Calculated properties

SnTeSe4 in C2/m by r²SCAN+rVV10 => hole DOS mass m$_{dh}$ 0.91 m_0, valence band effective density of states N$_v$ at 300 K 2.2e+19 cm⁻³, energy spacing of the two uppermost valence bands 0.69 eV
chalcopyrite AgGaS$_2$ in I-42d, Ga$_{Ag}$ by r²SCAN with HSE06 band edges (remark: further charges may be stable) => zero-phonon transition energy for hole capture by the q = 0 defect 1.41 eV, reorganization energy for hole capture by the q = 0 defect 0.63 eV, average phonon energy ⟨ħω⟩ for hole trapping at a defect of charge 0 24 meV, lower-bound Huang-Rhys factor for capture of a hole by the defect with charge 0 26.4, classical nonradiative hole-trapping barrier (defect charge 0 before capture) 0.24 eV, luminescence band maximum for radiative capture of a hole by the defect with charge 0 0.78 eV
trigonal TlSbTeO$_6$ in P312, +1% isotropic strain within the (0001) plane by DFT-r2SCAN => lowest zone-centre optic mode frequency (negative when imaginary) 46.30 cm⁻¹, average high-frequency dielectric constant 3.563, orientationally averaged refractive index in the long-wavelength limit 1.888, optical birefringence (extraordinary minus ordinary) -0.091
trigonal HgGeSe in P3m1 by r²SCAN + SOC (remark: The undoped crystal's own electrons and holes change the coefficient by 10 μV/K or more up to 10¹⁹ per cm³ at 300 K, up to 10²⁰ at 600 K and up to 10²⁰ at 900 K, and the second set's often at heavier doping and lower temperature too. Those values, of which some even have their sign reversed, hang on the gap, and on giving electrons and holes the same relaxation time. r2SCAN usually makes a gap too narrow. HSE06 gives these bands a gap of 0.20 eV) => intrinsic σ/τ along the a axis at 300 K 0.34 ×10¹⁸ per Ω m s, intrinsic σ/τ along the a axis at 600 K 2.3 ×10¹⁸ per Ω m s, intrinsic σ/τ along the a axis at 900 K 5.4 ×10¹⁸ per Ω m s, conductivity-to-relaxation-time ratio (undoped, c direction, 300 K) 0.83 ×10¹⁸ per Ω m s, conductivity-to-relaxation-time ratio (undoped, c direction, 600 K) 5.1 ×10¹⁸ per Ω m s, conductivity-to-relaxation-time ratio (undoped, c direction, 900 K) 12 ×10¹⁸ per Ω m s
C in Fd-3m, I on C's site by r²SCAN with HSE06 band edges => E$_{ZPL}$ (electron capture, initial charge +2) 3.30 eV, lattice reorganization energy λ (e⁻ capture, initial q = +2) 0.40 eV, average phonon energy ⟨ħω⟩ for electron trapping at a defect of charge +2 99 meV, lower limit on the Huang–Rhys factor for electron capture by a center of charge +2 4.0, classical barrier for electron capture by multiphonon emission at a center of charge +2 5.22 eV, free-to-bound emission peak (radiative electron capture, initial q = +2) 2.90 eV
tetragonal HfNb$_2$WO$_{10}$ in P4, P = 10 GPa by PBE0 => computed band gap E$_g$ 3.94 eV
monoclinic Ga(SO$_4$)F in C2/c, 300 K by DFT-r2SCAN => κ$_L$ ∥ a (within one 100 nm grain) 4.7 W/m-K, lattice thermal conductivity along the b axis within a single 100 nm grain 2.0 W/m-K, c-axis lattice thermal conductivity of a single 100 nm grain 4.0 W/m-K
rhombohedral Mg$_2$MnIrO$_6$ in R3 by r²SCAN+U => mass density 6.44 g/cm3